First-principles data

| compound | space group | functional | remark | result |
|---|---|---|---|---|
| rhombohedral Co₂CrOsO₆ | R3̄, rhombohedral | r2SCAN+U | - | unit cell volume (hexagonal axes) 310.2 Å³; number of formula units Z 3 |
| rhombohedral Zr₃C | R3̄c, rhombohedral | rSCAN | - | unit cell volume (hexagonal axes) 455.9 Å³; number of atoms in the cell 24 |
| monoclinic TiSi₅O₁₂ | C2, monoclinic | r²SCAN | - | unit cell volume (Z = 2) 480.2 Å³; volume per atom 13.34 Å³ |
| Cd2HgSSe2 | P3m1 | GGA-PBEsol | - | unit cell volume (6 atoms) 163.1 Å³ |
| orthorhombic CuTlSSe | Pmm2, orthorhombic | PET-MAD-S 1.6 (machine-learned potential) | - | cell volume V (4 atoms) 95.53 Å³ |
| BaCuAlSi2 | I-4m2 | DFT-LDA | - | volume of the unit cell 188.1 Å³; number of formula units Z 2 |
| tetragonal HfIrRh₂ | P4/mmm, tetragonal | rSCAN | - | unit-cell volume (Z = 1) 60.70 Å³ |
| Y3Zn2Ga | P4/mmm | HSEsol | - | volume of the unit cell 133.6 Å³; number of formula units Z 1 |
| hexagonal CaGa₂ | P6₃/mmc, hexagonal | HSE | - | unit-cell volume (Z = 2) 127.6 Å³ |
| tetragonal Ti₂TaAgCd | I4mm, tetragonal | r²SCAN | - | unit cell volume (Z = 2) 178.1 Å³ |
| orthorhombic Fr₂PdTe₂ | Immm, orthorhombic | r2SCAN+rVV10 | - | volume of the unit cell 392.0 Å³; number of atoms in the cell 10 |
| tetragonal V₅CuFe₄ | P4/mmm, tetragonal | PET-OMat-S (machine-learned potential) | doubtful: it relaxed to a cell whose proportions differ from the given one's by over 8% | unit-cell volume (Z = 1) 121.4 Å³ |
| monoclinic ZrTa₅B₆ | C2/m, monoclinic | r²SCAN | - | volume of the conventional unit cell 298.5 Å³; number of atoms in the cell 24; volume per atom 12.44 Å³ |
| SrLaCoMnO6 | Cm | r2SCAN+U | - | unit cell volume 229.2 Å³; number of atoms in the cell 20; volume per atom 11.46 Å³ |
| rhombohedral ordered In₀.₄Ga₀.₆As₀.₄Sb₀.₆ | R3m, rhombohedral | PET-OMAD-S+D3(BJ) (machine-learned potential) | - | unit cell volume (hexagonal axes, 30 atoms) 824.6 Å³; volume per atom 27.49 Å³ |
| tetragonal Ti₄CN | I4̄m2, tetragonal | GGA-PBEsol | - | unit cell volume 152.1 Å³; number of formula units Z 2; volume per atom 12.68 Å³ |